First-principles data

* CdAg2GeTe2Se2 [C2, no. 5], temperature: 300: Boltzmann equation in the hybrid HSE06 mean lattice thermal conductivity at 300 K by the Boltzmann equation in HSE06 0.955 W/(m K), lattice thermal conductivity in its worst direction at 300 K by the Boltzmann equation in HSE06 0.84 W/(m K), ratio of the best direction's lattice thermal conductivity to the worst's at 300 K by the Boltzmann equation in HSE06 1.23, mean width of the phonons, as a share of their frequency, at 300 K by the Boltzmann equation in HSE06 5.95 %, share of the lattice thermal conductivity that is tunnelling between modes at 300 K by the Boltzmann equation in HSE06 10.19 %
* barium copper tin sulfide BaCu2SnS4 [P3121, no. 152], temperature: 300: Boltzmann equation in the hybrid HSE06 mean lattice thermal conductivity at 300 K by the Boltzmann equation in HSE06 1.53 W/(m K), lattice thermal conductivity in its worst direction at 300 K by the Boltzmann equation in HSE06 1.47 W/(m K), ratio of the best direction's lattice thermal conductivity to the worst's at 300 K by the Boltzmann equation in HSE06 1.06, mean width of the phonons, as a share of their frequency, at 300 K by the Boltzmann equation in HSE06 4.70 %, share of the lattice thermal conductivity that is tunnelling between modes at 300 K by the Boltzmann equation in HSE06 12.59 %
* MgCu2GeTe4 [I-42m, no. 121], temperature: 300: Boltzmann equation in the hybrid HSE06 mean lattice thermal conductivity at 300 K by the Boltzmann equation in HSE06 5.63 W/(m K), lattice thermal conductivity in its worst direction at 300 K by the Boltzmann equation in HSE06 4.90 W/(m K), ratio of the best direction's lattice thermal conductivity to the worst's at 300 K by the Boltzmann equation in HSE06 1.22, mean width of the phonons, as a share of their frequency, at 300 K by the Boltzmann equation in HSE06 1.35 %, share of the lattice thermal conductivity that is tunnelling between modes at 300 K by the Boltzmann equation in HSE06 1.32 %